Calculated properties

* Ca(Cr$_{0.75}$Al$_{0.25}$)$_2$O$_4$ in No. 62, random substitutional alloy: HSE06 calculated band gap 4.68 eV
* CsSnSe$_3$ in No. 2: r2SCAN+rVV10 shifted to the HSE06 gap refractive index at 589 nm (at 4° from b) 2.39, refractive index at 589 nm (at 16° from a) 2.82, refractive index at 589 nm (nearly perpendicular to the ab plane) 3.03
* NbS$_2$F$_2$ in No. 2, 4 GPa: LDA calculated smallest direct gap 1.539 eV
* NiPt5 in C2/m: r2SCAN plasma frequency 5.80 eV, rms Fermi velocity 4.18 ×10⁵ m/s, resistivity times mean free path 7.37 ×10⁻¹⁶ Ω m², lowest plasma frequency 5.11 eV, highest plasma frequency 6.19 eV, resistivity times mean free path along best axis 6.71 ×10⁻¹⁶ Ω m²
* Eu2Pt2O7 in Fd-3m: r2SCAN unscreened plasma energy of free electrons 0.65 eV, sunlight absorbed by an opaque piece 77 %, daylight through a 10 nm film 80 %, mean interband ε2 from 800 to 2500 nm 1.4
* RaTc$_2$O$_8$ in No. 12: r2SCAN formation energy -1.97 eV/atom
* Sc2O3 in R3m: MACE-MPA-0+D3(BJ) (machine-learned potential) formation energy -3.64 eV/atom; vs observed: Sc2O3 (cubic, Ia-3): formation enthalpy = -1909 kJ/mol
* MgMnAu$_4$ in No. 123: r2SCAN resistivity times mean free path along worst axis 25.1 ×10⁻¹⁶ Ω m²